{"compound": "PtAu", "space_group": "P4/mmm", "method": "DFT-r2SCAN", "unit cell volume [Å³]": 32.65, "number of atoms in the cell": 2}
{"compound": "ordered Ga₀.₈Al₀.₂Sb", "space_group": "R3m", "method": "DFT-r2SCAN", "unit cell volume (hexagonal axes, 30 atoms) [Å³]": 868.9}
{"compound": "V₄Ru₈Ga₃Si", "space_group": "Pmmm", "method": "DFT-r2SCAN", "unit cell volume [Å³]": 211.9, "number of formula units Z": 1}
{"compound": "Mg₂PtAg", "space_group": "Fm3̄m", "method": "BLYP", "unit cell volume [Å³]": 282.7, "number of atoms in the cell": 16, "volume per atom [Å³]": 17.67}
{"compound": "Zr₄Pt₄SnGeSi₂", "space_group": "Pm", "method": "DFT-HSE06", "unit cell volume (12 atoms) [Å³]": 235.4, "volume per atom [Å³]": 19.61}
{"compound": "Ba₂PdBi₄", "space_group": "Amm2", "method": "DFT-r2SCAN", "unit cell volume (Z = 2) [Å³]": 477.1}
{"compound": "La₂ScSn₂", "space_group": "Immm", "method": "DFT-PBEsol", "unit cell volume [Å³]": 294.6, "number of atoms in the cell": 10, "volume per atom [Å³]": 29.46}
{"compound": "Pt₄NiPd₃Ge₄", "space_group": "I4̄2m", "method": "DFT-PBEsol", "unit cell volume (Z = 2) [Å³]": 355.4, "volume per atom [Å³]": 14.81}
{"compound": "MgCd5Se6", "space_group": "P3m1", "method": "revPBE", "unit cell volume (Z = 1) [Å³]": 369.1}
{"compound": "TaFeP", "space_group": "Pnma", "method": "r2SCAN+rVV10", "unit cell volume (Z = 4) [Å³]": 148.2}
{"compound": "Sb₂TeSe₂", "space_group": "Cm", "method": "rev-vdW-DF2", "unit cell volume [Å³]": 587.4, "number of atoms in the cell": 20}
{"compound": "Heusler Co₂ZrSn", "space_group": "Fm3̄m", "method": "DFT-r2SCAN", "unit cell volume (16 atoms) [Å³]": 245.4}